Pd$_{13}$Si$_2$ (palladium silicide) [P$\bar{1}$] was studied in DFT-r2SCAN, where its elongation ratio of the Wulff shape equals 1.03, its Wulff shape flatness equals 1.01, its largest {hkl} Wulff area fraction equals 15 %, its weighted surface energy γ̄ (Wulff shape) equals 1.51 J/m², its ΔE$_f$ (5 nm particle) equals -0.123 eV atom⁻¹ and its Wulff crystal sphericity equals 0.95.
ZnNi9O10 [P-1] was studied in r²SCAN+U, where its elongation ratio of the Wulff shape equals 1.001, its Wulff shape flatness equals 1, its largest {hkl} Wulff area fraction equals 33 %, its weighted surface energy γ̄ (Wulff shape) equals 1.10 J/m², its ΔE$_f$ (5 nm particle) equals -1.174 eV atom⁻¹ and its Wulff crystal sphericity equals 0.81.
gamma-TiCu was studied in DFT-r2SCAN, where its elongation ratio of the Wulff shape equals 1, its Wulff shape flatness equals 1.01, its largest {hkl} Wulff area fraction equals 32 %, its weighted surface energy γ̄ (Wulff shape) equals 2.14 J/m², its ΔE$_f$ (5 nm particle) equals 0.094 eV atom⁻¹ and its Wulff crystal sphericity equals 0.95.
Within DFT-r2SCAN, ZrCoGe [Pnma] is found to have an elongation ratio of the Wulff shape of 1.12, a Wulff shape flatness of 1.07, a largest {hkl} Wulff area fraction of 28 %, a weighted surface energy γ̄ (Wulff shape) of 1.89 J/m², a ΔE$_f$ (5 nm particle) of -0.449 eV atom⁻¹ and a Wulff crystal sphericity of 0.95.
LiNdTiO4 [P4/nmm] was studied in DFT-r2SCAN (remark: with most of the surface rearranged), where its elongation ratio of the Wulff shape equals 1, its Wulff shape flatness equals 1.13, its largest {hkl} Wulff area fraction equals 52 %, its weighted surface energy γ̄ (Wulff shape) equals 1.05 J/m², its ΔE$_f$ (5 nm particle) equals -3.186 eV atom⁻¹ and its Wulff crystal sphericity equals 0.92.
BaCu$_3$Sb$_2$ (barium copper antimonide) [C2/m] was studied in r²SCAN+rVV10, where its elongation ratio of the Wulff shape equals 1.08, its Wulff shape flatness equals 1.15, its largest {hkl} Wulff area fraction equals 15 %, its weighted surface energy γ̄ (Wulff shape) equals 0.778 J/m², its ΔE$_f$ (5 nm particle) equals -0.282 eV atom⁻¹ and its Wulff crystal sphericity equals 0.95.
the Cu-In compound Cu$_4$In [Imma] was studied in DFT-r2SCAN, where its elongation ratio of the Wulff shape equals 1.03, its Wulff shape flatness equals 1.05, its largest {hkl} Wulff area fraction equals 28 %, its weighted surface energy γ̄ (Wulff shape) equals 1.28 J/m², its ΔE$_f$ (5 nm particle) equals 0.150 eV atom⁻¹ and its Wulff crystal sphericity equals 0.96.
FeSb$_2$O$_6$ [P4$_2$/mnm] was studied in DFT-r2SCAN, where its elongation ratio of the Wulff shape equals 1.1, its Wulff shape flatness equals 1, its weighted surface energy γ̄ (Wulff shape) equals 0.881 J/m², its ΔE$_f$ (5 nm particle) equals -1.473 eV atom⁻¹ and its Wulff crystal sphericity equals 0.93.